First-principles data

r²SCAN+U run on PuCm₆O₁₂ [R3̄, No. 148] finished: energy above hull = 0.0 meV/atom, states at Fermi level = 0.39 per eV per atom, unenhanced Sommerfeld coefficient = 1.11 ×10⁻⁴ k_B/K per atom, density = 11.05 g/cm³, net moment = 44 μB per formula unit
r2SCAN run on Ca2Zn6Al [P-3m1] finished: energy above hull = 44 meV/atom, cohesive energy = 2.10 eV/atom, states at Fermi level = 0.37 per eV per atom, unenhanced Sommerfeld coefficient = 7.74 mJ/(mol K²), density = 4.99 g/cm³
r2SCAN run on BiCY₃ [Cmmm, No. 65] finished: energy above hull = 0.0 meV/atom, cohesive energy = 5.16 eV/atom, states at Fermi level = 0.50 per eV per atom, unenhanced Sommerfeld coefficient = 5.85 mJ/(mol K²), density = 6.66 g/cm³, formation energy with spin-orbit coupling = -0.686 eV/atom
r2SCAN run on Ca2Cu3AuGa4 [P-4m2] finished: energy above hull = 55 meV/atom, cohesive energy = 3.46 eV/atom, states at Fermi level = 0.42 per eV per atom, unenhanced Sommerfeld coefficient = 9.8 mJ/(mol K²), density = 6.87 g/cm³, formation energy with spin-orbit coupling = -0.407 eV/atom
r2SCAN run on AuGa₂ [Fm3̄m, No. 225] finished: energy above hull = 0.0 meV/atom, cohesive energy = 3.26 eV/atom, states at Fermi level = 0.28 per eV per atom, unenhanced Sommerfeld coefficient = 1.98 mJ/(mol K²), density = 9.85 g/cm³, formation energy with spin-orbit coupling = -0.253 eV/atom [lab value: Sommerfeld coefficient 2.7 mJ/(mol K²) (CaF2 type, low-temperature calorimetry)]
r2SCAN run on Cu₂Pd₉Zn [P4/mmm, No. 123] finished: energy above hull = 19 meV/atom, cohesive energy = 4.00 eV/atom, states at Fermi level = 1.01 per eV per atom, unenhanced Sommerfeld coefficient = 28.7 mJ/(mol K²), density = 11.17 g/cm³
r2SCAN run on FeGe₂Sc [Pbam, No. 55] finished: energy above hull = 9 meV/atom, cohesive energy = 4.59 eV/atom, states at Fermi level = 0.44 per eV per atom, unenhanced Sommerfeld coefficient = 4.12 mJ/(mol K²), density = 6.50 g/cm³
r²SCAN+U run on orthorhombic LaMnO₃ finished: energy above hull = 0.0 meV/atom, states at Fermi level = 0.09 per eV per atom, unenhanced Sommerfeld coefficient = 1.10 mJ/(mol K²), density = 6.62 g/cm³ [lab value: density 6.89 g/cm³ (pseudocubic distorted perovskite, calculated from crystal structure)]